Calculations on Cu5 Pd5 Sm2 (#47) with r2SCAN (remark: 4f moments left out) yield a magnetization M of 0.00 μB per atom.

With HSE06, we obtain for B6 Cr1 Mo2 P12 Si2 (#5) a magnetization M of 0.00 μB per atom.

With r2SCAN, we obtain for Ge6 Mg5 Pr4 (#36) (remark: 4f moments left out) a magnetization M of 0.00 μB per atom.

Calculations on Br8 Na2 Pb1 U1 (#10) with r2SCAN+U yield a magnetization M of 0.17 μB per atom.

Calculations on CsReO4 (Pnma) with r2SCAN yield a magnetization M of 0.00 μB per atom.

With r2SCAN, we obtain for H6 K2 Mn1 Na1 (#225) a magnetization M of 0.40 μB per atom.

With r2SCAN, we obtain for Cu1 O12 Sc7 (#148) (remark: the magnetic order is undecided) a magnetization M of 0.10 μB per atom.

Calculations on Br1 Mo1 S1 (#216) with r2SCAN yield a magnetization M of 0.00 μB per atom.

With revTPSS, we obtain for MnBr2 (P-3m1) (remark: it relaxed far from the starting structure; in its own antiferromagnetic order) a magnetization M of 0.00 μB per atom.

With r2SCAN, we obtain for Fe4 Nb1 W1 (#216) a magnetization M of 1.62 μB per atom.

With r2SCAN+U+rVV10, we obtain for Ce1 Cl8 Na2 V1 (#10) a magnetization M of 0.00 μB per atom.

With r2SCAN, we obtain for W2RuC (P-6m2) a magnetization M of 0.00 μB per atom.

Calculations on As1 Au1 Pr1 Sb1 (#129) with r2SCAN (remark: 4f moments left out) yield a magnetization M of 0.00 μB per atom.

With r2SCAN, we obtain for RbLiAmO3 (Cmcm) a magnetization M of 0.83 μB per atom.

With r2SCAN, we obtain for Pa2NHTe2 (Ibam) a magnetization M of 0.33 μB per atom.

Calculations on Cr2Rh9Cu (P4/mmm) with r2SCAN yield a magnetization M of 0.00 μB per atom.